Calculated properties

Calculations on B₄Ir₃La₂Rh₃ [P2/m] with DFT (r2SCAN) yield a width of hyperbolic range of 0.00 eV and a mean interband ε2 from 800 to 2500 nm of 23.
With r2SCAN+rVV10, we obtain for S₆Sc₂SnTl₂ [C2/m] a calculated band gap of 0.8 eV.
With hybrid DFT (HSE06), we obtain for Mn₃Se₄ [Fd-3m] (fixed Ni₃Se₄ cell) a magnetic moment of 1.3 μB per atom.
Calculations on claudetite (As₂O₃) [P2₁/c] with evGW0 yield a calculated band gap of 6.3 eV. In experiments on it, the band gap is 4.0 eV (monoclinic).